Simulation summary

* Sn2N2Se [P6_3/mmc]: DFT (PBEsol) cell volume V 158.3 Å³, number of formula units Z 2, volume per atom 15.83 Å³
* K2TlBr3 [Immm]: DFT (r2SCAN) unit cell volume 438.2 Å³, number of formula units Z 2, volume per atom 36.52 Å³